Simulation summary

When Ba₃Bi₄O₁₂ (Im3̄m, #229) is calculated with r²SCAN, the net magnetic moment is 0.00 μB per formula unit.
We ran r²SCAN+rVV10 on Cd₂GeSe₄ (I4̄, #82) and found that its total spin moment is 0.00 μB per formula unit.
We ran r²SCAN on NaSrP (P6̄2m, #189) and found that its magnetic moment is 0.00 μB/formula unit.
We ran r²SCAN+D4 on AuTeBr (P2₁/c, #14) and found that its total spin moment is 0.00 μB/formula unit.
We ran r²SCAN+rVV10 on CuGa3P2S2 (P-4m2) and found that its magnetic moment is 0.00 μB per formula unit.
We ran r²SCAN on 1T-vanadium disulfide and found that its total spin moment is 0.99 μB/formula unit.
We ran r²SCAN on Li₂Fe₅S₈ (C2/m, #12) and found that its total spin moment per formula unit is 3.96 μB.
When CoPt₄ (I4/mmm, #139) is calculated with HSE06, the total magnetization per formula unit is 4.03 Bohr magnetons.
We ran r²SCAN on Mn₃Ga₄ (C2/m, #12) and found that its magnetic moment is 0.00 μB per formula unit.
We ran r²SCAN on Be₂GeON₂ (C2, #5) and found that its total magnetic moment is 0.00 μB/formula unit.
We ran r²SCAN+rVV10 on HgIn₄As₄Se (R3m, #160) and found that its total magnetic moment is 0.00 μB per formula unit.
We ran r²SCAN on CePd₂Ge (Pnma, #62) and found that its net moment per formula unit is 1.0 μB.